{"formula": "Li2CrO3", "sg": "C2/m, #12", "xc": "AM05", "remark": "not the ground state", "maximum local spin moment [μB]": 1.624}
{"formula": "NH4SnI3", "sg": "R3m, #160", "xc": "DFT-HSE06", "calculated band gap [eV]": 0.98}